formula & space group & method & remark & result \\
\hline
TaZn2Al & P4/mmm & OFR2 & - & volume of the conventional unit cell (4 atoms) 58.95 Å³; volume per atom 14.74 Å³ \\
Sr & Im-3m & PBE+D3 & - & volume of the conventional unit cell (2 atoms) 105.8 Å³ \\
MnCo2Ga5 & P42/m & r2SCAN meta-GGA & - & volume of the conventional unit cell 242.2 Å³; number of atoms in the cell 16 \\
Sc4C2TeS & P-6m2 & r2SCAN meta-GGA & - & volume of the conventional unit cell (8 atoms) 133.8 Å³ \\
CoRuNi2Cu8 & I4/mmm & DFT (PBEsol) & - & volume of the conventional unit cell 270.8 Å³; number of atoms in the cell 24 \\
CsNb2S4 & Pmm2 & r2SCAN meta-GGA & - & volume of the conventional unit cell 348.6 Å³; number of formula units Z 2 \\
HfNi2Al5 & I4/mmm & AM05 & - & volume of the conventional unit cell 227.1 Å³; number of atoms in the cell 16 \\
La3Pd2Cu3 & Cmcm & r2SCAN meta-GGA & - & volume of the conventional unit cell 724.2 Å³; number of formula units Z 4 \\
Tl4Sn3O12 & P-1 & r2SCAN meta-GGA & - & volume of the conventional unit cell 495.9 Å³; number of formula units Z 2 \\
BaCaVO(PO4)2 & P21/c & r2SCAN+U & - & volume of the conventional unit cell (56 atoms) 730.8 Å³; volume per atom 13.05 Å³ \\
Ti3FePd12 & P-6m2 & r2SCAN meta-GGA & - & volume of the conventional unit cell (Z = 1) 234.9 Å³ \\
Ba3Pb3V4O16 & R3 & r2SCAN meta-GGA & - & volume of the conventional unit cell (hexagonal axes, Z = 3) 1206 Å³ \\
KTlI2 & R3m & WC & - & volume of the conventional unit cell (hexagonal axes) 509.2 Å³; number of atoms in the cell 12 \\
Hg5S2Se3 & R3m & Stillinger-Weber (force field) & - & volume of the conventional unit cell (hexagonal axes) 806.0 Å³; number of formula units Z 3 \\
Ga2Al5As2Sb5 & R3m & MACE-MPA-0 (machine-learned potential) & - & volume of the conventional unit cell (hexagonal axes) 1170 Å³; number of formula units Z 3 \\
C3H5ClN2S & P21/c & HSE06+D3 & - & volume of the conventional unit cell 593.8 Å³; number of formula units Z 4 \\
PtGe2SSe2 & P3m1 & PET-MAD-S 1.6 (machine-learned potential) & - & volume of the conventional unit cell 236.8 Å³; number of formula units Z 2 \\
Ga2NAs & R3m & DFT (PBEsol) & - & volume of the conventional unit cell (hexagonal axes) 200.1 Å³; number of atoms in the cell 12 \\
U2Tc & Cmmm & r2SCAN meta-GGA & - & volume of the conventional unit cell (Z = 4) 225.1 Å³ \\
Ga4PAs2Sb & R3m & r2SCAN+SOC & - & volume of the conventional unit cell (hexagonal axes) 565.6 Å³; number of atoms in the cell 24 \\
Cr2TaMoC4 & P2/m & DFT (PBEsol) & - & volume of the conventional unit cell (Z = 1) 76.17 Å³; volume per atom 9.521 Å³ \\
Ge6H18F2N2Pd & C2/m & rVV10 & - & volume of the conventional unit cell 703.5 Å³; number of atoms in the cell 58 \\
RaTiGe3O9 & P-6c2 & r2SCAN meta-GGA & - & volume of the conventional unit cell (Z = 2) 419.4 Å³ \\
ordered SnS0.5Se0.5 & R-3m & DFT (PBE) & - & volume of the conventional unit cell (hexagonal axes, 12 atoms) 320.6 Å³ \\
KNaBaSn & F-43m & optB88-vdW & - & volume of the conventional unit cell (Z = 4) 564.8 Å³ \\
Na2CrO4 & Fd-3m & r2SCAN+U & - & volume of the conventional unit cell (56 atoms) 688.2 Å³; volume per atom 12.29 Å³ \\
Fe4Ir4Mn4Al3Ga & P-43m & DFT-LDA & doubtful & volume of the conventional unit cell 191.1 Å³; number of atoms in the cell 16; volume per atom 11.94 Å³ \\
InGaNSb & Pmn21 & HSE06 hybrid DFT & - & volume of the conventional unit cell (8 atoms) 168.7 Å³; volume per atom 21.09 Å³ \\
SrV3NSe4 & Pmmn & r2SCAN+rVV10 & - & volume of the conventional unit cell 355.9 Å³; number of atoms in the cell 18 \\
LiGaSe2 & I-42d & r2SCAN+rVV10 & - & volume of the conventional unit cell 367.7 Å³; number of atoms in the cell 16; volume per atom 22.98 Å³ \\
MgCoSn4 & I4/mcm & r2SCAN meta-GGA & - & volume of the conventional unit cell 521.3 Å³; number of atoms in the cell 24 \\
IrSeF & P3m1 & PET-MAD-S 1.6+D3(BJ) (machine-learned potential) & - & volume of the conventional unit cell 50.20 Å³; number of atoms in the cell 3 \\